Task: estimate the r2SCAN+rVV10 with HSE06 band edges result for the point defect S_Cl in ordered Hg0.25Cd0.75Cl2 in #166 (site multiplicity 18, Wyckoff letter h, frac. coords 0.16 0.84 0.58).
Answer: unpaired electrons (charge +3) 0.00, unpaired electrons (charge +1) 0.00, unpaired electrons (charge 0) 1 and unpaired electrons (charge -1) 0.00

Task: estimate the r2SCAN with HSE06 band edges result for the point defect V_Cd in ordered Mg0.5Cd0.5O in #8 (at (0.51, 0, 0.51), Wyckoff 2a).
Answer: unpaired electrons (charge -1) 1 and unpaired electrons (charge -2) 0.00

Task: estimate the r2SCAN with HSE06 band edges result for the point defect Mg_i in Pt3Mg2O8 in #12 (remark: further charges may be stable).
Answer: unpaired electrons (charge +2) 0.00 and unpaired electrons (charge +1) 1

Task: estimate the r2SCAN with HSE06 band edges result for the point defect P_Si in monoclinic barium magnesium disilicate.
Answer: unpaired electrons (charge +1) 0.00, unpaired electrons (charge 0) 1 and unpaired electrons (charge -1) 0.00

Q: What does r2SCAN with HSE06 band edges give for the point defect O_As in chalcopyrite magnesium silicon arsenide in #122?
A: The unpaired electrons (charge +1) is 0.00, the unpaired electrons (charge 0) is 1 and the unpaired electrons (charge -1) is 0.00.

Q: What does r2SCAN with HSE06 band edges give for the point defect F_S in stannite CZTS?
A: The unpaired electrons (charge +1) is 0.00, the unpaired electrons (charge 0) is 1 and the unpaired electrons (charge -1) is 0.00.

Task: estimate the r2SCAN with HSE06 band edges result for the point defect C_Sn in SnBa2 in #62.
Answer: unpaired electrons (charge +2) 2 and unpaired electrons (charge 0) 0.00

Q: What does r2SCAN with HSE06 band edges give for Na vacancy in NaI3O8 in P-4 (site 1c at 0.5 0.5 0)?
A: The unpaired electrons (charge +3) is 2 and the unpaired electrons (charge -1) is 0.00.

Task: estimate the r2SCAN+rVV10 with HSE06 band edges result for the point defect Sn_i in alpha-tin monoselenide in #62 (remark: further charges may be stable).
Answer: unpaired electrons (charge +4) 0.00, unpaired electrons (charge +3) 1, unpaired electrons (charge +2) 0.00 and unpaired electrons (charge 0) 0.00

Task: estimate the r2SCAN with HSE06 band edges result for the point defect Al_Sn in SnSrF6 in #225 (remark: further charges may be stable).
Answer: unpaired electrons (charge 0) 1 and unpaired electrons (charge -1) 0.00

Q: What does r2SCAN with HSE06 band edges give for the point defect W_Te in W2BaTeO9 in #4?
A: The unpaired electrons (charge +2) is 0.00, the unpaired electrons (charge +1) is 1, the unpaired electrons (charge 0) is 2 and the unpaired electrons (charge -1) is 1.

Task: estimate the r2SCAN with HSE06 band edges result for As on S's site in Al5As3S3 in Pmm2 (site 2h at 0.5 0.34 0.27).
Answer: unpaired electrons (charge 0) 1 and unpaired electrons (charge -1) 0.00

Task: estimate the r2SCAN+rVV10 with HSE06 band edges result for the point defect Hf_Sn in SnHfS3 in #62 (remark: further charges may be stable).
Answer: unpaired electrons (charge +2) 0.00 and unpaired electrons (charge +1) 1

Q: What does r2SCAN with HSE06 band edges give for the point defect F_O in orthorhombic aluminum molybdate (8d site (0.24, 0.18, 0.49)) (remark: further charges may be stable)?
A: The unpaired electrons (charge +1) is 0.00 and the unpaired electrons (charge 0) is 1.

Q: What does r2SCAN with HSE06 band edges give for Ga vacancy in InGa3O6 in P-1 (site 2i at 0.11 0.17 0.71)?
A: The unpaired electrons (charge -2) is 1 and the unpaired electrons (charge -3) is 0.00.

Task: estimate the r2SCAN with HSE06 band edges result for the point defect In_Zn in gahnite (zinc aluminate) (remark: further charges may be stable).
Answer: unpaired electrons (charge +1) 0.00 and unpaired electrons (charge 0) 1

Q: What does r2SCAN with HSE06 band edges give for the point defect C_N in ZnMg2N2 in #139?
A: The unpaired electrons (charge +3) is 0.00, the unpaired electrons (charge +2) is 1, the unpaired electrons (charge +1) is 0.00, the unpaired electrons (charge 0) is 1 and the unpaired electrons (charge -1) is 0.00.

Task: estimate the r2SCAN with HSE06 band edges result for the point defect V_F in yttrium oxyfluoride (YOF) in #62 (remark: further charges may be stable).
Answer: unpaired electrons (charge +1) 0.00, unpaired electrons (charge 0) 1 and unpaired electrons (charge -1) 0.00

Q: What does r2SCAN with HSE06 band edges give for the point defect N_O in Bi2Ba2O7 in #74 (4e site (0, 0.25, 0.85)) (remark: further charges may be stable)?
A: The unpaired electrons (charge +2) is 1.

Q: What does r2SCAN+rVV10 with HSE06 band edges give for the point defect V_Mg in zincblende magnesium selenide (remark: further charges may be stable)?
A: The unpaired electrons (charge +2) is 0.00, the unpaired electrons (charge -1) is 1 and the unpaired electrons (charge -2) is 0.00.

Q: What does r2SCAN with HSE06 band edges give for Ta vacancy in CsTa3O6(SeO3)2 in P-3m1 (site 2d at 1/3 2/3 0.3)?
A: The unpaired electrons (charge +3) is 2 and the unpaired electrons (charge -5) is 0.00.

Task: estimate the r2SCAN with HSE06 band edges result for the point defect N_O in AlAgGe2O6 in #15 (8f site at (0.15, 0.46, 0.47)) (remark: further charges may be stable).
Answer: unpaired electrons (charge 0) 1 and unpaired electrons (charge -1) 0.00

Task: estimate the r2SCAN with HSE06 band edges result for In on C's site in C in Fd-3m.
Answer: unpaired electrons (charge +1) 2, unpaired electrons (charge 0) 1 and unpaired electrons (charge -1) 0.00

Task: estimate the r2SCAN with HSE06 band edges result for the point defect N_O in clinocervantite (diantimony tetroxide) (8f site at (0.09, 0.09, 0.97)).
Answer: unpaired electrons (charge 0) 1 and unpaired electrons (charge -1) 0.00

Task: estimate the r2SCAN with HSE06 band edges result for the point defect Mn_Ti in Ti3O3N2 in #8 (at (0.73, 0, 0.89), Wyckoff 2a) (remark: further charges may be stable).
Answer: unpaired electrons (charge +3) 0.00, unpaired electrons (charge +1) 2, unpaired electrons (charge 0) 3 and unpaired electrons (charge -1) 4

Q: What does r2SCAN+rVV10 with HSE06 band edges give for La on Ba's site in Ba4In2Te2Se5 in P4/mbm (site 4g at 0.15 0.66 0)?
A: The unpaired electrons (charge +1) is 0.00, the unpaired electrons (charge 0) is 1 and the unpaired electrons (charge -1) is 0.00.

Task: estimate the r2SCAN+rVV10 with HSE06 band edges result for O vacancy in C9H7NO4Zn in C2/c (site 8f at 0.06 0.1 0.57).
Answer: unpaired electrons (charge +2) 0.00, unpaired electrons (charge +1) 1, unpaired electrons (charge 0) 0.00 and unpaired electrons (charge -1) 1

Task: estimate the r2SCAN with HSE06 band edges result for the point defect Ti_Ta in TaInSr2O6 in #12 (remark: further charges may be stable).
Answer: unpaired electrons (charge +1) 0.00, unpaired electrons (charge 0) 1, unpaired electrons (charge -1) 0.00 and unpaired electrons (charge -2) 1

Q: What does r2SCAN with HSE06 band edges give for the point defect Ni_Si in sinoite (disilicon dinitride oxide) (remark: further charges may be stable)?
A: The unpaired electrons (charge -1) is 3, the unpaired electrons (charge -2) is 2 and the unpaired electrons (charge -3) is 1.

Task: estimate the r2SCAN with HSE06 band edges result for the point defect Zn_Si in wurtzite-stannite ZnAg2SiS4.
Answer: unpaired electrons (charge 0) 2, unpaired electrons (charge -1) 1 and unpaired electrons (charge -2) 0.00

Q: What does r2SCAN with HSE06 band edges give for the point defect Mo_V in SrVO5SeF in #61?
A: The unpaired electrons (charge +1) is 0.00 and the unpaired electrons (charge 0) is 1.

Q: What does r2SCAN+rVV10 with HSE06 band edges give for the point defect W_Se in 2H-tungsten diselenide (remark: further charges may be stable)?
A: The unpaired electrons (charge +1) is 1, the unpaired electrons (charge 0) is 2 and the unpaired electrons (charge -1) is 1.